* In$_2$BeS$_4$ [Pnma]: HSE06 hybrid DFT calculated bandgap 2.09 eV
* Ni$_6$PdPt$_2$Fe$_3$ [Pmm2], at 5 GPa: DFT (PBEsol) largest Pt–ligand distance in the first coordination shell 2.653 Å, ΔV/V -2.082 %
* argyrodite-type Ag$_7$AsS$_6$: HSE06 hybrid DFT calculated bandgap 1.50 eV
* Y3Pt2Ge3 [Cmcm]: r2SCAN meta-GGA D$_{calc}$ 8.89 g/cm3, decomposition energy ΔE$_d$ (compound minus competing phases) -6 meV atom⁻¹, cohesive energy (E$_{coh}$) 5.60 eV atom⁻¹, D(E$_F$) 0.24 per eV per atom